Formula; Functional; Remark; Result
interface between largely disordered MgSr and a-ZrO2, with 7 O/nm² at the interface; r²SCAN; a learned potential made the glass; work function of the parted electrode 3.536 eV
NbPt on amorphous ZrO2; r²SCAN; a learned potential made the glass; "work function of the parted electrode 4.05 eV; unrelaxed work of separation 3.19 J/m²"
Lu3Fe on amorphous HfO2; r²SCAN; a learned potential made the glass; "work function of the parted electrode 3.105 eV; unrelaxed work of separation 3.622 J/m²"
interface between crystalline Ti3WN4 and a-Al2O3, with 2 O/nm² at the interface; r²SCAN; a learned potential made the glass; "work function of the parted electrode 4.702 eV; unrelaxed work of separation 2.846 J/m²"
interface between crystalline MoC and a-Al2O3, with 4.5 O/nm² at the interface; r²SCAN; a learned potential made the glass; work function of the parted electrode 5.239 eV
interface between crystalline TiAlN2 and a-ZrO2; r²SCAN; a learned potential made the glass; "work function of the parted electrode 2.204 eV; unrelaxed work of separation 2.716 J/m²"
interface between Ir3Sc and a-HfSiO4; r²SCAN; a learned potential made the glass; "work function of the parted electrode 3.104 eV; unrelaxed work of separation 1.858 J/m²"
interface between crystalline Pt3Ta and a-HfO2, with 4.5 O/nm² at the interface; r²SCAN; a learned potential made the glass; "work function of the parted electrode 6.194 eV; unrelaxed work of separation 3.080 J/m²"
interface between crystalline Ru3Tl and a-HfO2; r²SCAN; a learned potential made the glass; "work function of the parted electrode 4.405 eV; unrelaxed work of separation 1.050 J/m²"
crystalline WAlC2 on amorphous HfO2 with 4.5 O/nm² between them; r²SCAN; a learned potential made the glass; work function of the parted electrode 5.373 eV